DFT results

Ruddlesden-Popper SrLa2Al2O7 [I4/mmm], at 600 K
functional: r2SCAN meta-GGA
lattice thermal conductivity (a): 4.7 W/(m K)
lattice thermal conductivity (b): 4.7 W/(m K)
lattice thermal conductivity (c): 3.6 W/(m K)

SrHfGe$_2$O$_7$ [#5], temperature: 600 K
functional: r2SCAN meta-GGA
lattice thermal conductivity (a): 1.9 W/(m K)
lattice thermal conductivity (b): 1.3 W/(m K)
lattice thermal conductivity (c): 2.0 W/(m K)

ZnBeSe$_2$ [#122], temperature: 300 K
functional: r2SCAN meta-GGA
lattice thermal conductivity: 18 W/(m K)
isotopically pure lattice thermal conductivity: 19 W/(m K)
lattice thermal conductivity in 100 nm grains: 7.2 W/(m K)
lattice thermal diffusivity: 9.7 mm²/s
isochoric heat capacity: 1.84 MJ/(m³ K)
heat capacity weighted anharmonic linewidth percent of frequency: 0.55

tin selenohypodiphosphate (Sn$_2$P$_2$Se$_6$) [#14], temperature: 300 K
functional: r²SCAN+rVV10
lattice thermal conductivity: 0.48 W/(m K)
isotopically pure lattice thermal conductivity: 0.48 W/(m K)
lattice thermal conductivity in 100 nm grains: 0.42 W/(m K)
lattice thermal diffusivity: 0.32 mm²/s
isochoric heat capacity: 1.48 MJ/(m³ K)
heat capacity weighted anharmonic linewidth percent of frequency: 6.2